Computed values

Formula	Space group	Functional	Result
Ba$_2$Al$_2$P$_2$O	No. 139	MACE-MPA-0 (machine-learned potential)	cell volume V 359.7 Å³; number of atoms in the cell 14; volume per atom 25.70 Å³
double perovskite Ca$_2$MgWO$_6$	-	r2SCAN	cell volume V (Z = 2) 231.2 Å³